{"formula": "Zr₄GaSb", "sg": "P6̄m2", "case": "interstitial O", "xc": "DFT-r2SCAN", "binding energy (BE) of one additional O atom [eV]": 3.61, "partial atomic volume of a single added O atom [Å^3]": 8.9, "change in total magnetic moment of the cell on adding one O atom [Bohr magnetons]": 0.00}
{"formula": "TbCr₆Ge₆", "sg": "Amm2", "xc": "DFT-r2SCAN", "Tb 5d PDOS at EF (states/eV/Tb atom)": 0.41, "Cr 3d PDOS at EF (states/eV/Cr atom)": 0.45, "Ge 4s PDOS at EF (states/eV/Ge atom)": 0.027, "Ge 4p PDOS at EF (states/eV/Ge atom)": 0.12}
{"formula": "MgNb₅Ru₆", "sg": "Immm", "xc": "DFT-r2SCAN", "principal component of the electric field gradient at the magnesium site [×10²¹ V/m²]": -0.20, "Mg-site field-gradient asymmetry parameter": 0.95, "absolute value of the nuclear quadrupole coupling constant of magnesium [MHz]": 0.971, "Mg NQR frequency ν_NQR (highest line) [MHz]": 0.259}
{"formula": "PdPt₂Al", "sg": "P4/mmm", "xc": "SevenNet-0 (machine-learned potential)", "frequency of the lowest Γ-point optical mode (negative values denote imaginary frequencies) [1/cm]": 69.63}
{"formula": "WAl₅", "sg": "P6₃22", "case": "XPS W 4f signal, reference: tungsten, in space group 229", "xc": "DFT-r2SCAN", "binding energy with respect to EF [eV]": 30.79, "XPS chemical shift [eV]": -0.61, "ΔBE (initial-state contribution) [eV]": -0.45, "screening correction to the initial-state core-level shift [eV]": -0.16}
{"formula": "(112̄0)-oriented SrCaCu₂P₂ surface", "sg": "P3̄m1", "case": "film thickness 4.0 Å", "xc": "DFT-r2SCAN", "average nearest-neighbour interatomic distance [Å]": 2.422, "slab thickness between the outermost nuclei [Å]": 2.205, "shortest interatomic contact [Å]": 2.195}
{"formula": "Sr2CrO4", "sg": "P21/m", "xc": "DFT-HSE06", "maximum absolute local magnetic moment on Cr (atomic-sphere integration) [Bohr magnetons]": 1.51}
{"formula": "Ti₂WNi", "sg": "Fm3̄m", "case": "+1.5% axial strain along [001] at fixed cross-section", "xc": "MACE-MPA-0 (machine-learned potential)", "energy difference ΔE with respect to the unstrained lattice [meV per atom]": 2.595, "stress along the uniaxial loading direction (positive for tension) [GPa]": 3.697}